[r2SCAN meta-GGA] half-Heusler TiRhSb (F-43m, no. 216): specific heat c_v at 298 K = 0.255 J g⁻¹ K⁻¹
[r2SCAN meta-GGA] silver gallium aluminum selenide Ag3Ga2AlSe6 (I-4, no. 82): specific heat c_v at 298 K = 0.293 J g⁻¹ K⁻¹
[r2SCAN+U] thallium manganese fluoride TlMnF4 (C2/c, no. 15): specific heat c_v at 298 K = 0.387 J g⁻¹ K⁻¹
[r2SCAN+rVV10] Ag2CdSiTe3S (Cm, no. 8): specific heat c_v at 298 K = 0.244 J g⁻¹ K⁻¹
[r2SCAN meta-GGA] NH4MnAs3S6 (R3, no. 146): specific heat c_v at 298 K = 0.560 J g⁻¹ K⁻¹
[r2SCAN+U] NaNi(SO4)F (C2/c, no. 15): specific heat c_v at 298 K = 0.712 J g⁻¹ K⁻¹
[r2SCAN+rVV10] potassium magnesium tin telluride K2MgSnTe4 (I-42m, no. 121): specific heat c_v at 298 K = 0.264 J g⁻¹ K⁻¹
[r2SCAN meta-GGA] beta-Cu2V2O7: specific heat c_v at 298 K = 0.594 J g⁻¹ K⁻¹
[r2SCAN meta-GGA] K2PO3F (Pnma, no. 62): specific heat c_v at 298 K = 0.749 J g⁻¹ K⁻¹
[r2SCAN meta-GGA] cerium titanium oxide CeTi2O6 (C2/c, no. 15): specific heat c_v at 298 K = 0.519 J g⁻¹ K⁻¹
[r2SCAN meta-GGA] Na2Zn2Si2O7 (Ama2, no. 40): specific heat c_v at 298 K = 0.672 J g⁻¹ K⁻¹
[r2SCAN meta-GGA] Sc2OSe2 (C2/m, no. 12): specific heat c_v at 298 K = 0.418 J g⁻¹ K⁻¹
[r2SCAN+U] MnAsO4 (P21/c): specific heat c_v at 298 K = 0.549 J g⁻¹ K⁻¹
[r2SCAN meta-GGA] TlIO3 (R3m, no. 160): specific heat c_v at 298 K = 0.273 J g⁻¹ K⁻¹